La2SnSe5 (Pbam), 119Sn Mössbauer spectrum | r²SCAN+rVV10 | isomeric shift of Sn referred to CaSnO3 or SnO2: 1.66 mm/s | QS(Sn): -0.20 mm/s | Sn-site V_zz: 2.39 ×10²¹ V/m² | η of the EFG at Sn: 0.40
MgAgInSn (Cm), 119Sn Mössbauer spectrum | r²SCAN | isomeric shift of Sn referred to CaSnO3 or SnO2: 2.09 mm/s | QS(Sn): -0.65 mm/s | Sn-site V_zz: 7.33 ×10²¹ V/m² | η of the EFG at Sn: 0.62
Sn2In3PtCa3 (P-62m, hexagonal), 119Sn Mössbauer parameters | r²SCAN | isomeric shift of Sn referred to CaSnO3 or SnO2: 1.95 mm/s | QS(Sn): 1.84 mm/s | Sn-site V_zz: -22.2 ×10²¹ V/m² | η of the EFG at Sn: 0.00
Na4Be2SnSi6O18·2H2O (C2/c, monoclinic), 119Sn Mössbauer parameters | r²SCAN | isomeric shift of Sn referred to CaSnO3 or SnO2: -0.14 mm/s | QS(Sn): 0.17 mm/s | Sn-site V_zz: -2.05 ×10²¹ V/m² | η of the EFG at Sn: 0.26
Sn4Cu9Ba (I4/mcm, tetragonal), 119Sn Mössbauer parameters | r²SCAN | isomeric shift of Sn referred to CaSnO3 or SnO2: 1.65 mm/s | QS(Sn): -0.94 mm/s | Sn-site V_zz: 11.0 ×10²¹ V/m² | η of the EFG at Sn: 0.48
SnRa2O4 (I4/mmm, tetragonal), 119Sn Mössbauer parameters | r²SCAN | isomeric shift of Sn referred to CaSnO3 or SnO2: 0.27 mm/s | QS(Sn): 1.02 mm/s | Sn-site V_zz: -12.3 ×10²¹ V/m² | η of the EFG at Sn: 0.00
Li2NiSn(PO4)2 (P21/m), 119Sn Mössbauer spectrum | r²SCAN | isomeric shift of Sn referred to CaSnO3 or SnO2: 3.94 mm/s | QS(Sn): -0.36 mm/s | Sn-site V_zz: 3.95 ×10²¹ V/m² | η of the EFG at Sn: 0.77
Sc2Zn16Sn (R3m), 119Sn Mössbauer spectrum | r²SCAN | isomeric shift of Sn referred to CaSnO3 or SnO2: 2.01 mm/s | QS(Sn): 1.51 mm/s | Sn-site V_zz: -18.2 ×10²¹ V/m² | η of the EFG at Sn: 0.00